Simulation summary

With r2SCAN, we obtain for Fe2Co5 in C2/m a net magnetic moment of 14.61 μB/formula unit.
With PBEsol, we obtain for orthorhombic CsUCuSe3 (cesium uranium copper selenide) in Cmcm a magnetic moment per formula unit of 2.00 μB.